r²SCAN+U gives triclinic Mo5Fe4CoSr10O30 in #1 a spin splitting between the valence band edges of 1.09 eV and an opposite-spin conduction band edge above the CBM of 0.20 eV. r²SCAN+U+rVV10 predicts that orthorhombic VCs2I2Cl4 in #71 has a spin splitting between the valence band edges of 0.00 eV and an opposite-spin conduction band edge above the CBM of 0.93 eV.